First-principles data

[MACE-MPA-0 (machine-learned potential)] Mn₂Mo₂Cr₃Ru [Pmmm, orthorhombic], at 3 GPa: mean atomic volume = 13 Å³/atom
[PBEsol] Sc2NbSiO7 [Cm] (remark: doubtful: a missing or small moment may come from starting with too little spin, or none): DOS near EF (about ±0.4 eV) = 0.358 states/eV per atom
[r2SCAN and r2SCAN+rVV10] WO₂Cl₂ [Pmc2₁, orthorhombic]: largest linear electro-optic coefficient = 28.1 pm/V, (n³r)_max = 206 pm/V, largest electro-optic n³r normalised to the permittivity along the field = 23.3 pm/V
[r2SCAN] CdTlAsSe [R3m, rhombohedral]: mean atomic volume = 30 Å³/atom